DFT results

At the DFT-r2SCAN level, rhodium(III) oxide (P3m1) shows a density of 7.10 g/cc, a decomposition energy (negative if stable) of 203 meV/atom and an atomisation energy per atom of 4.57 eV atom⁻¹. In the lab, Rh2O3 (rhombohedral, R-3c) shows a density of 8.2 g/cm³. At the r²SCAN+D4 level, BiSbS2F2 (P21) shows a density of 5.70 g/cc and a decomposition energy (negative if stable) of 88 meV/atom. At the r²SCAN+rVV10 level, Ba2NH (R-3m) shows a density of 5.23 g/cc, a decomposition energy (negative if stable) of 10 meV/atom and an atomisation energy per atom of 3.62 eV atom⁻¹. At the r²SCAN+rVV10 level, Na3As (P63/mmc) shows a density of 2.45 g/cc, a decomposition energy (negative if stable) of -240 meV/atom and an atomisation energy per atom of 2.16 eV atom⁻¹. In experiments on it, the density is 2.37 g/cm³ (Na3As type, X-ray density). At the r²SCAN+rVV10 level, potassium germanium bromide (Pna2_1) shows a density of 3.63 g/cc, a decomposition energy (negative if stable) of -3 meV/atom and an atomisation energy per atom of 3.05 eV atom⁻¹. At the DFT-r2SCAN level, RbC2O2 (C2/m) shows a density of 2.87 g/cc and an atomisation energy per atom of 5.44 eV atom⁻¹. According to DFT-r2SCAN, VBeSi (P6_3/mmc) has a density of 4.31 g/cc, an atomisation energy per atom of 4.62 eV atom⁻¹ and a density of states at the Fermi energy of 0.53 per eV per atom. At the DFT-r2SCAN level, GeICl (P2_1/m) shows a density of 3.51 g/cc, a decomposition energy (negative if stable) of 25 meV/atom and an atomisation energy per atom of 2.73 eV atom⁻¹. At the DFT-PBEsol level, Na2H8AsPO10 (Pm) shows a density of 2.433 g/cc, a nearest-neighbor distance averaged over all atoms of 1.292 Å, a cell length a of 5.410 Å, a b of 6.995 Å, a c of 5.780 Å and a lattice angle β of the conventional cell of 93.53 °. According to DFT-r2SCAN, Th2NiC2 (I4/mmm) has a density of 10.40 g/cc, a decomposition energy (negative if stable) of -56 meV/atom, an atomisation energy per atom of 6.82 eV atom⁻¹ and a density of states at the Fermi energy of 0.26 per eV per atom. According to DFT-r2SCAN, Ba2IrSiC6 (P-6m2) has a density of 5.84 g/cc, a decomposition energy (negative if stable) of 34 meV/atom, an atomisation energy per atom of 6.47 eV atom⁻¹ and a density of states at the Fermi energy of 0.31 per eV per atom. According to rev-vdW-DF2, ordered W0.5Mo0.5Se2 (P-6m2) has a density of 7.980 g/cc, a nearest-neighbor distance averaged over all atoms of 2.535 Å, a cell length a of 3.301 Å, a c of 13.14 Å and a ⟨d⟩ from the Se site to its 3 NNs of 2.535 Å.